the P4_2/nmc zirconia (001)/C2/m magnesium metavanadate (10-1) interface was studied in r2SCAN+rVV10, where its work of separation equals 0.850 J m-2, its shortest interatomic distance across the interface equals 2.03 Å and its interface dipole potential step ΔV equals 0.530 eV. Within r2SCAN+rVV10, the Fm-3m zirconium nitride (100)/Pmc2_1 AlGaN2 (110) [wurtzite (10-10)] interface, fit 2 (remark: this method failed a lab check: work of separation) is found to have a work of separation of 1.79 J m-2. the P6_3/mmc AuSn (10-11)/Fm-3m titanium nitride (100) interface was studied in r2SCAN+rVV10, where its work of separation equals 1.14 J m-2 and its shortest interatomic distance across the interface equals 2.35 Å. Within r2SCAN+rVV10, the Pnma Ir2Si (010)/R32 trinickel diselenide (01-12) interface is found to have a work of separation of 2.15 J m-2, a shortest interatomic distance across the interface of 2.26 Å and a contact potential difference Φ(Ir2Si) − Φ(Ni3Se2) of 0.42 eV. Within r2SCAN+rVV10, the P-3m1 hafnium disulfide (0001)/Fm-3m hafnium oxide (111) interface is found to have a work of separation of 0.443 J m-2, a shortest interatomic distance across the interface of 3.27 Å and an interface dipole potential step ΔV of -0.590 eV. Within r2SCAN+rVV10, I-42d ZnSiAs2(100) on F-43m BeTe(100), fit 2 is found to have a work of separation of 2.39 J m-2 and a shortest interatomic distance across the interface of 2.24 Å. the P-4m2 AlInAs2 (112) [zincblende (110)]/Fd-3m zinc gallate (110) interface was studied in r2SCAN+rVV10, where its work of separation equals 1.36 J m-2, its shortest interatomic distance across the interface equals 1.80 Å and its interface dipole potential step ΔV equals -0.20 eV. the P6_3/mmc titanium (0001)/P6_3/mmc indium monoselenide (0001) interface was studied in r2SCAN+rVV10 (remark: this method failed a lab check: work of separation), where its work of separation equals 2.23 J m-2.